DFT results

r²SCAN+rVV10 shifted to the HSE06 gap gives C5H11NO2 (space group Pnma) a refractive index extrapolated to infinite wavelength of 1.59, an electronic contribution to the dielectric constant of 2.52, an optical constant n at 589 nm of 1.60, a Δn(λ → ∞) of 0.085, a Δn at 589 nm of 0.091 and an Abbe's number of 68.

r²SCAN+rVV10 shifted to the HSE06 gap predicts that GeOF2 (space group Pnna) has a refractive index extrapolated to infinite wavelength of 1.50, an electronic contribution to the dielectric constant of 2.26, an optical constant n at 589 nm of 1.51, a Δn(λ → ∞) of 0.020, a Δn at 589 nm of 0.021 and an Abbe's number of 66.

r²SCAN shifted to the HSE06 gap gives Ga2Mo3O12 (gallium molybdate) (space group Pbcn) a refractive index extrapolated to infinite wavelength of 1.89, an electronic contribution to the dielectric constant of 3.58, an optical constant n at 589 nm of 1.94, a Δn(λ → ∞) of 0.008, a Δn at 589 nm of 0.009 and an Abbe's number of 29.

r²SCAN shifted to the HSE06 gap gives Na2HoSbS4 (space group P2/m) a refractive index extrapolated to infinite wavelength of 2.64, an electronic contribution to the dielectric constant of 6.98, an optical constant n at 589 nm of 2.93, a Δn(λ → ∞) of 0.264, a Δn at 589 nm of 0.412 and a photon energy hν at the 1 per micron onset of direct absorption of 2.37 eV.

r²SCAN+rVV10 shifted to the HSE06 gap predicts that needle-like strontium hafnium selenide has a refractive index extrapolated to infinite wavelength of 2.79, an electronic contribution to the dielectric constant of 7.81, an optical constant n at 589 nm of 3.21, a Δn(λ → ∞) of 0.184, a Δn at 589 nm of 0.433 and a photon energy hν at the 1 per micron onset of direct absorption of 1.82 eV.

r²SCAN+U+rVV10 shifted to the HSE06 gap predicts that Tl2MnSnCl6 (space group R-3) has a refractive index extrapolated to infinite wavelength of 2.06, an electronic contribution to the dielectric constant of 4.24, an optical constant n at 589 nm of 2.14, a Δn(λ → ∞) of 0.052, a Δn at 589 nm of 0.055 and an Abbe's number of 17.

r²SCAN shifted to the HSE06 gap predicts that TbDy(PO4)2 (space group I-4m2) has a refractive index extrapolated to infinite wavelength of 1.74, an electronic contribution to the dielectric constant of 3.01, an optical constant n at 589 nm of 1.75, a Δn(λ → ∞) of 0.073, a Δn at 589 nm of 0.076 and an Abbe's number of 73.

r²SCAN+U shifted to the HSE06 gap predicts that Cr2TiO5 (space group Cmcm) has a refractive index extrapolated to infinite wavelength of 2.21, an electronic contribution to the dielectric constant of 4.90, an optical constant n at 589 nm of 2.30, a Δn(λ → ∞) of 0.083, a Δn at 589 nm of 0.082 and an Abbe's number of 17.

r²SCAN shifted to the HSE06 gap gives KPa(AsO4)2 (space group P-3m1) a refractive index extrapolated to infinite wavelength of 1.71, an electronic contribution to the dielectric constant of 2.93, an optical constant n at 589 nm of 1.74, a Δn(λ → ∞) of 0.067, a Δn at 589 nm of 0.070 and an Abbe's number of 38.

r²SCAN+rVV10 shifted to the HSE06 gap gives Cs2KLuSb2 (space group Ibam) a refractive index extrapolated to infinite wavelength of 2.46, an electronic contribution to the dielectric constant of 6.05, an optical constant n at 589 nm of 3.01, a Δn(λ → ∞) of 0.143, a Δn at 589 nm of 0.365 and a photon energy hν at the 1 per micron onset of direct absorption of 1.95 eV.

r²SCAN+rVV10 shifted to the HSE06 gap predicts that C10H4F4O2 (space group P-1) has a refractive index extrapolated to infinite wavelength of 1.66, an electronic contribution to the dielectric constant of 2.74, an optical constant n at 589 nm of 1.68, a Δn(λ → ∞) of 0.192, a Δn at 589 nm of 0.214 and an Abbe's number of 33.

r²SCAN shifted to the HSE06 gap predicts that InSbO4 (space group Cmmm) has a refractive index extrapolated to infinite wavelength of 1.95, an electronic contribution to the dielectric constant of 3.81, an optical constant n at 589 nm of 2.00, a Δn(λ → ∞) of 0.107, a Δn at 589 nm of 0.101 and a photon energy hν at the 1 per micron onset of direct absorption of 3.26 eV.

r²SCAN+rVV10 shifted to the HSE06 gap predicts that LiGaPo2 (space group I-42d) has a refractive index extrapolated to infinite wavelength of 2.93, an electronic contribution to the dielectric constant of 8.61, an optical constant n at 589 nm of 3.75, a Δn(λ → ∞) of 0.055, a Δn at 589 nm of 0.195 and a photon energy hν at the 1 per micron onset of direct absorption of 1.58 eV.

r²SCAN+U shifted to the HSE06 gap predicts that Ti4O7 (space group C2/m) has a refractive index extrapolated to infinite wavelength of 2.12, an electronic contribution to the dielectric constant of 4.48, an optical constant n at 589 nm of 2.27, a Δn(λ → ∞) of 0.023, a Δn at 589 nm of 0.119 and a photon energy hν at the 1 per micron onset of direct absorption of 2.36 eV.

r²SCAN+U shifted to the HSE06 gap gives FeTi2O5 (iron dititanate) (space group Cmcm) a refractive index extrapolated to infinite wavelength of 2.27, an electronic contribution to the dielectric constant of 5.15, an optical constant n at 589 nm of 2.49, a Δn(λ → ∞) of 0.139, a Δn at 589 nm of 0.180 and a photon energy hν at the 1 per micron onset of direct absorption of 2.03 eV.

r²SCAN shifted to the HSE06 gap predicts that CaZr2IrO8 (space group Cmmm) has a refractive index extrapolated to infinite wavelength of 2.59, an electronic contribution to the dielectric constant of 6.73, an optical constant n at 589 nm of 3.78, a Δn(λ → ∞) of 0.296, a Δn at 589 nm of 1.372 and a photon energy hν at the 1 per micron onset of direct absorption of 1.87 eV.

r²SCAN shifted to the HSE06 gap predicts that NaNb3O8 (sodium triniobate) (space group Pmmn) has a refractive index extrapolated to infinite wavelength of 2.01, an electronic contribution to the dielectric constant of 4.05, an optical constant n at 589 nm of 2.07, a Δn(λ → ∞) of 0.105, a Δn at 589 nm of 0.112 and an Abbe's number of 27.

r²SCAN shifted to the HSE06 gap predicts that Cu3Mo2O8(OH)2 (space group P-1) has a refractive index extrapolated to infinite wavelength of 1.96, an electronic contribution to the dielectric constant of 3.82, an optical constant n at 589 nm of 2.00, a Δn(λ → ∞) of 0.080, a Δn at 589 nm of 0.088 and an Abbe's number of 29. Experimentally, Cu3Mo2O8(OH)2 (lindgrenite, P21/c) has a refractive index of 2.002 (at 589 nm).

r²SCAN+rVV10 shifted to the HSE06 gap gives C7H10O6 (space group P2_1) a refractive index extrapolated to infinite wavelength of 1.59, an electronic contribution to the dielectric constant of 2.53, an optical constant n at 589 nm of 1.60, a Δn(λ → ∞) of 0.097, a Δn at 589 nm of 0.103 and an Abbe's number of 69.

r²SCAN shifted to the HSE06 gap gives Mg2ZnSe2S (space group Cmc2_1) a refractive index extrapolated to infinite wavelength of 2.16, an electronic contribution to the dielectric constant of 4.65, an optical constant n at 589 nm of 2.24, a Δn(λ → ∞) of 0.018, a Δn at 589 nm of 0.022 and an Abbe's number of 18.

r²SCAN+rVV10 shifted to the HSE06 gap predicts that C32H32ClN4O4Ru2 (space group I-4) has a refractive index extrapolated to infinite wavelength of 1.90, an electronic contribution to the dielectric constant of 3.63, an optical constant n at 589 nm of 2.02, a Δn(λ → ∞) of 0.086, a Δn at 589 nm of 0.252 and a photon energy hν at the 1 per micron onset of direct absorption of 2.62 eV.

r²SCAN+rVV10 shifted to the HSE06 gap predicts that C20H20I3N4O2Re (space group P-1) has a refractive index extrapolated to infinite wavelength of 1.99, an electronic contribution to the dielectric constant of 3.95, an optical constant n at 589 nm of 2.14, a Δn(λ → ∞) of 0.375, a Δn at 589 nm of 0.520 and a photon energy hν at the 1 per micron onset of direct absorption of 2.74 eV.

r²SCAN+rVV10 shifted to the HSE06 gap gives FrCeS2 (space group P6_3/mmc) a refractive index extrapolated to infinite wavelength of 2.04, an electronic contribution to the dielectric constant of 4.16, an optical constant n at 589 nm of 2.10, a Δn(λ → ∞) of 0.061, a Δn at 589 nm of 0.073 and an Abbe's number of 21.

r²SCAN shifted to the HSE06 gap predicts that CaSbO2I (space group Cmcm) has a refractive index extrapolated to infinite wavelength of 2.19, an electronic contribution to the dielectric constant of 4.78, an optical constant n at 589 nm of 2.27, a Δn(λ → ∞) of 0.095, a Δn at 589 nm of 0.109 and an Abbe's number of 20.

r²SCAN+rVV10 shifted to the HSE06 gap predicts that Na2BaSiS4 (space group I-42m) has a refractive index extrapolated to infinite wavelength of 2.03, an electronic contribution to the dielectric constant of 4.12, an optical constant n at 589 nm of 2.09, a Δn(λ → ∞) of 0.023, a Δn at 589 nm of 0.026 and an Abbe's number of 23.

r²SCAN+rVV10 shifted to the HSE06 gap gives CsLuP2Se7 (space group C2) a refractive index extrapolated to infinite wavelength of 2.39, an electronic contribution to the dielectric constant of 5.70, an optical constant n at 589 nm of 2.60, a Δn(λ → ∞) of 0.093, a Δn at 589 nm of 0.173 and a photon energy hν at the 1 per micron onset of direct absorption of 2.52 eV.

r²SCAN shifted to the HSE06 gap predicts that K2CdPu3O12 (space group P2/c) has a refractive index extrapolated to infinite wavelength of 2.12, an electronic contribution to the dielectric constant of 4.51, an optical constant n at 589 nm of 2.26, a Δn(λ → ∞) of 0.093, a Δn at 589 nm of 0.184 and a photon energy hν at the 1 per micron onset of direct absorption of 2.69 eV.

r²SCAN shifted to the HSE06 gap gives MgGa2SnO6 (space group R3) a refractive index extrapolated to infinite wavelength of 1.89, an electronic contribution to the dielectric constant of 3.59, an optical constant n at 589 nm of 1.92, a Δn(λ → ∞) of 0.028, a Δn at 589 nm of 0.029 and an Abbe's number of 42.

r²SCAN+U shifted to the HSE06 gap gives calcite-type manganese carbonate a refractive index extrapolated to infinite wavelength of 1.75, an electronic contribution to the dielectric constant of 3.06, an optical constant n at 589 nm of 1.77, a Δn(λ → ∞) of 0.200, a Δn at 589 nm of 0.213 and an Abbe's number of 48. In experiments on MnCO3 (R-3c), the refractive index is 1.738 (calcite type, geometric mean of ordinary (twice) and extraordinary indices) and the size of the birefringence is 0.22 (rhodochrosite, at 589 nm).

r²SCAN+rVV10 shifted to the HSE06 gap gives K4NiP2S8 (space group P-1) a refractive index extrapolated to infinite wavelength of 1.99, an electronic contribution to the dielectric constant of 3.96, an optical constant n at 589 nm of 2.05, a Δn(λ → ∞) of 0.169, a Δn at 589 nm of 0.195 and an Abbe's number of 21.

r²SCAN+U shifted to the HSE06 gap gives orthorhombic NH4MnF3 a refractive index extrapolated to infinite wavelength of 1.50, an electronic contribution to the dielectric constant of 2.24, an optical constant n at 589 nm of 1.51, a Δn(λ → ∞) of 0.008, a Δn at 589 nm of 0.008 and an Abbe's number of 78. When NH4MnF3 (cubic perovskite, Pm-3m) is measured, the refractive index is 1.493 (visible range).

r²SCAN shifted to the HSE06 gap gives Cs2KPdF6 (space group I4/mmm) a refractive index extrapolated to infinite wavelength of 1.58, an electronic contribution to the dielectric constant of 2.49, an optical constant n at 589 nm of 1.60, a Δn(λ → ∞) of 0.016, a Δn at 589 nm of 0.010 and an Abbe's number of 37.